First-principles data

AlSiTc (P4/nmm, #129)
functional: PET-OMAD, quasi-harmonic to first order, at constant pressure (on a structure that the potential relaxed and DFT didn't)
molar heat capacity Cp at 300 K using a machine-learning force field: 65.1 J/(mol K)

C2GaNb3 (R3m, #160)
functional: PBEsol, harmonic
top-to-bottom frequency ratio of the lowest-lying gap in the PBEsol phonon spectrum (1 when there is no gap): 1.9
zero-point vibrational energy calculated with PBEsol: 62.9 meV/atom
phonon entropy at 298 K calculated with the PBEsol functional: 125.4 J/(mol K)

ordered In0.5Al0.5P (P3m1, #156)
functional: GGA-PBEsol
entropy (298.15 K): 54.02 J/(mol K)

AgAl (P-3m1, #164)
functional: GGA-PBEsol
softest optical mode frequency at q = 0 (negative if unstable): 55.06 1/cm
average linear thermal expansion coefficient at 300 K: 19.06 ppm/K
linear thermal expansion coefficient perpendicular to the c axis at 300 K: 16.33 ppm/K
linear expansion coefficient α∥c at 300 K: 24.54 ppm/K
Grüneisen parameter at 300 K: 2.393
Cp at 300 K: 49.50 J/(mol K)